{"compound": "L12 ScAl₃", "system": "keeping the ScGa₃ lattice", "method": "PBEsol", "electrons' mean free path at 300 K [nm]": 23.49}
{"compound": "MgSc", "space_group": "Pm3̄m", "system": "keeping the MgLa lattice", "method": "r²SCAN", "electrons' mean free path at 300 K [nm]": 3.806}